Simulation summary

Formula; Symmetry; Functional; Remark; Result
tetragonal In2PSb; P-4m2; DFT-LDA; -; volume of the unit cell (4 atoms) 116.4 Å³
orthorhombic Ba2TiO4; Cmcm; r2SCAN meta-GGA; -; "volume of the unit cell 430.6 Å³; number of formula units Z 4"
ScGeIO6; P312; MACE-MPA-0 (machine-learned potential); doubtful: the cell's symmetry or starting geometry may have kept it from a lower structure; "volume of the unit cell 123.8 Å³; number of atoms in the cell 9"
FeCo47Si23B; Pm; r2SCAN meta-GGA; -; "volume of the unit cell 750.2 Å³; number of atoms in the cell 72; volume per atom 10.42 Å³"
orthorhombic In7AlP8; Pmm2; PET-MAD-S 1.6 (machine-learned potential); -; "volume of the unit cell (16 atoms) 338.0 Å³; volume per atom 21.13 Å³"
monoclinic LaAcCuSe4; P21/m; r2SCAN+rVV10; -; "volume of the unit cell 358.0 Å³; number of atoms in the cell 14; volume per atom 25.57 Å³"
cubic LaAuSn; F-43m; r2SCAN meta-GGA; -; "volume of the unit cell 338.0 Å³; number of formula units Z 4"
Lu3YTeSe5; Cm; optB86b-vdW; -; "volume of the unit cell 508.4 Å³; number of formula units Z 2"